Calculated properties

Co2AgZn (C2/m) was studied in LDA, where its volumetric mass density equals 9.915 g/cm³, its mean nearest-neighbour distance equals 2.482 Å, its lattice parameter a equals 8.658 Å, its length of lattice vector b equals 2.621 Å, its lattice parameter c equals 4.389 Å and its β (conventional cell) equals 101.7 °.